First-principles data

compound; space group; system; method; remark; result
perovskite YGaO3; No. 62; native Ga interstitial, in the growth that favours it most; r²SCAN with HSE06 band edges; further charges may be stable; "formation energy (charge +3, Fermi level at VBM) -5.13 eV; formation energy (charge +1, Fermi level at VBM) 3.63 eV"
Sr3P6O6N8; No. 147; S on the N site, site 6g at 0.03 0.33 0.39, in equilibrium with the phases into which the crystal would decompose; r²SCAN with HSE06 band edges; further charges may be stable; "formation energy (charge +1, Fermi level at VBM) 0.39 eV; formation energy (charge 0, Fermi level at VBM) 4.14 eV; formation energy (charge -1, Fermi level at VBM) 7.75 eV; formation energy (charge -2, Fermi level at VBM) 11.76 eV; formation energy (charge -3, Fermi level at VBM) 16.82 eV"
Ir2S3; No. 60; Br on the S site, site 8d at 0.15 0.11 0.39, in the growth that favours it most; r²SCAN with HSE06 band edges; further charges may be stable; "formation energy (charge +1, Fermi level at VBM) 1.48 eV; formation energy (charge 0, Fermi level at VBM) 3.15 eV"
CuHg2AlS4; No. 82; Mg on the Al site, in the growth that favours it most; r²SCAN with HSE06 band edges; -; "formation energy (charge +1, Fermi level at VBM) 1.38 eV; formation energy (charge 0, Fermi level at VBM) 1.16 eV; formation energy (charge -1, Fermi level at VBM) 1.24 eV"
Cd4Te3Se; P-43m; interstitial Te, in the growth that favours it most; r²SCAN+rVV10 with HSE06 band edges; -; "formation energy (charge +4, Fermi level at VBM) 1.94 eV; formation energy (charge +3, Fermi level at VBM) 1.72 eV; formation energy (charge +2, Fermi level at VBM) 1.22 eV; formation energy (charge +1, Fermi level at VBM) 1.35 eV; formation energy (charge 0, Fermi level at VBM) 1.64 eV; formation energy (charge -1, Fermi level at VBM) 3.90 eV"
ullmannite-type IrSbSe; No. 198; Br on the Se site, in the growth that favours it most; r²SCAN with HSE06 band edges; further charges may be stable; "formation energy (charge +1, Fermi level at VBM) 0.38 eV; formation energy (charge 0, Fermi level at VBM) 2.24 eV"
MgZnSeS; R3m; Al on Zn's site, in the growth that favours it most; r²SCAN with HSE06 band edges; -; "formation energy (charge +1, Fermi level at VBM) -1.92 eV; formation energy (charge 0, Fermi level at VBM) 1.06 eV; formation energy (charge -1, Fermi level at VBM) 4.60 eV"
BaGe2; Pnma; N on Ge's site, site 4c at 0.2 0.25 0.46, in the growth that favours it most; r²SCAN with HSE06 band edges; -; "formation energy (charge +1, Fermi level at VBM) 1.20 eV; formation energy (charge -1, Fermi level at VBM) 2.73 eV"
MgCdSi2P4; No. 82; O on the P site, in the growth that favours it most; r²SCAN with HSE06 band edges; -; "formation energy (charge +1, Fermi level at VBM) 1.29 eV; formation energy (charge 0, Fermi level at VBM) 2.54 eV; formation energy (charge -1, Fermi level at VBM) 4.06 eV; formation energy (charge -2, Fermi level at VBM) 6.77 eV"
Ga2TeSe4; No. 87; vacancy on the Se sublattice, in the growth that favours it most; r²SCAN+rVV10 with HSE06 band edges; -; "formation energy (charge +2, Fermi level at VBM) 1.15 eV; formation energy (charge +1, Fermi level at VBM) 2.23 eV; formation energy (charge 0, Fermi level at VBM) 1.94 eV; formation energy (charge -1, Fermi level at VBM) 2.51 eV; formation energy (charge -2, Fermi level at VBM) 5.32 eV"
Cd3BeS4; No. 121; Li on the Cd site, site 2a at 0 0 0, in the growth that favours it most; r²SCAN with HSE06 band edges; -; "formation energy (charge +1, Fermi level at VBM) 0.80 eV; formation energy (charge 0, Fermi level at VBM) 1.04 eV; formation energy (charge -1, Fermi level at VBM) 1.50 eV"
Al5C3N; P63mc; interstitial H, in the growth that favours it most; r²SCAN with HSE06 band edges; further charges may be stable; "formation energy (charge +1, Fermi level at VBM) 0.29 eV; formation energy (charge -1, Fermi level at VBM) 2.48 eV"
Er2MgSe4; Fd-3m; F on Se's site, in the growth that favours it most; r²SCAN+rVV10 with HSE06 band edges; -; "formation energy (charge +1, Fermi level at VBM) -0.71 eV; formation energy (charge 0, Fermi level at VBM) 1.44 eV"
HgCdO2; R-3m; N on O's site, in equilibrium with the phases into which the crystal would decompose; r²SCAN with HSE06 band edges; -; "formation energy (charge 0, Fermi level at VBM) 4.25 eV; formation energy (charge -1, Fermi level at VBM) 5.90 eV"
LaCuTeS; No. 14; N on the S site, in the growth that favours it most; r²SCAN with HSE06 band edges; -; "formation energy (charge 0, Fermi level at VBM) 2.73 eV; formation energy (charge -1, Fermi level at VBM) 2.74 eV"
Bi2O2Se; No. 15; Pb on the Bi site, in the growth that favours it most; r²SCAN+rVV10 with HSE06 band edges; -; "formation energy (charge +1, Fermi level at VBM) -0.10 eV; formation energy (charge 0, Fermi level at VBM) 1.19 eV; formation energy (charge -1, Fermi level at VBM) 1.42 eV"
BiSiSe3; No. 148; interstitial H atom, in the growth that favours it most; r²SCAN+rVV10 with HSE06 band edges; -; "formation energy (charge +1, Fermi level at VBM) 1.12 eV; formation energy (charge 0, Fermi level at VBM) 2.08 eV; formation energy (charge -1, Fermi level at VBM) 2.19 eV"
Bi4Se3S3; No. 26; native S interstitial, in the growth that favours it most; r²SCAN+rVV10 with HSE06 band edges; further charges may be stable; "formation energy (charge 0, Fermi level at VBM) 1.06 eV; formation energy (charge -1, Fermi level at VBM) 2.85 eV; formation energy (charge -2, Fermi level at VBM) 3.76 eV"
AgAuCl4; No. 15; Sr on the Ag site, in equilibrium with the phases into which the crystal would decompose; r²SCAN+rVV10 with HSE06 band edges; further charges may be stable; formation energy (charge +1, Fermi level at VBM) -0.25 eV
CsScMo2O8; No. 164; Ba on the Cs site, in the growth that favours it most; r²SCAN with HSE06 band edges; further charges may be stable; "formation energy (charge +1, Fermi level at VBM) -2.68 eV; formation energy (charge 0, Fermi level at VBM) 1.21 eV"
GaAl3N4; No. 215; Si on the Al site, in the growth that favours it most; r²SCAN with HSE06 band edges; -; "formation energy (charge +1, Fermi level at VBM) -2.81 eV; formation energy (charge 0, Fermi level at VBM) 1.73 eV"
AgBiS2; No. 166; Sr on the Ag site, in the growth that favours it most; r²SCAN with HSE06 band edges; further charges may be stable; "formation energy (charge +1, Fermi level at VBM) -0.10 eV; formation energy (charge 0, Fermi level at VBM) 1.00 eV"
Bi6Ti3TeO18; No. 1; vacancy on the Te sublattice, in the growth that favours it most; r²SCAN with HSE06 band edges; -; "formation energy (charge +4, Fermi level at VBM) 2.41 eV; formation energy (charge +3, Fermi level at VBM) 3.75 eV; formation energy (charge 0, Fermi level at VBM) 6.79 eV; formation energy (charge -1, Fermi level at VBM) 7.53 eV; formation energy (charge -2, Fermi level at VBM) 8.92 eV; formation energy (charge -3, Fermi level at VBM) 10.63 eV"
LiSr2(CN2)Br3; No. 227; vacancy on the Br sublattice, in the growth that favours it most; r²SCAN with HSE06 band edges; -; "formation energy (charge +1, Fermi level at VBM) -3.21 eV; formation energy (charge 0, Fermi level at VBM) 0.81 eV; formation energy (charge -1, Fermi level at VBM) 5.36 eV"
Al2MoO6; P42/mnm; Mo vacancy, in the growth that favours it most; r²SCAN with HSE06 band edges; -; "formation energy (charge +1, Fermi level at VBM) 8.92 eV; formation energy (charge -1, Fermi level at VBM) 11.63 eV; formation energy (charge -2, Fermi level at VBM) 13.48 eV; formation energy (charge -3, Fermi level at VBM) 15.72 eV; formation energy (charge -4, Fermi level at VBM) 18.23 eV; formation energy (charge -5, Fermi level at VBM) 20.57 eV"
Zn2Sn2As3P; No. 5; interstitial H atom, in the growth that favours it most; r²SCAN+rVV10 with HSE06 band edges; -; "formation energy (charge +1, Fermi level at VBM) 1.02 eV; formation energy (charge -1, Fermi level at VBM) 2.72 eV"
brookite TiO2; Pbca; interstitial O, in the growth that favours it most; r²SCAN with HSE06 band edges; further charges may be stable; formation energy (charge -2, Fermi level at VBM) 7.90 eV
MgGa2SiAs4; I-42m; Si on Ga's site, in the growth that favours it most; r²SCAN with HSE06 band edges; -; "formation energy (charge +1, Fermi level at VBM) -0.42 eV; formation energy (charge 0, Fermi level at VBM) 1.12 eV; formation energy (charge -1, Fermi level at VBM) 3.06 eV"
Mg2Ga2SeS4; No. 164; F on the Se site, in the growth that favours it most; r²SCAN+rVV10 with HSE06 band edges; -; "formation energy (charge +1, Fermi level at VBM) -0.16 eV; formation energy (charge 0, Fermi level at VBM) 1.14 eV"
C; No. 227; interstitial Mo atom, in the growth that favours it most; r²SCAN with HSE06 band edges; -; formation energy (charge -2, Fermi level at VBM) 30.47 eV
Rb6InP3S14; No. 15; vacancy on the P sublattice, site 4e at 0 0.94 0.25, in the growth that favours it most; r²SCAN+rVV10 with HSE06 band edges; further charges may be stable; "formation energy (charge +2, Fermi level at VBM) 0.26 eV; formation energy (charge +1, Fermi level at VBM) -0.39 eV; formation energy (charge 0, Fermi level at VBM) 0.69 eV; formation energy (charge -1, Fermi level at VBM) 2.54 eV"
In2Ge2O7; No. 227; Sb on the Ge site, in the growth that favours it most; r²SCAN with HSE06 band edges; further charges may be stable; "formation energy (charge +1, Fermi level at VBM) -2.60 eV; formation energy (charge 0, Fermi level at VBM) 0.48 eV"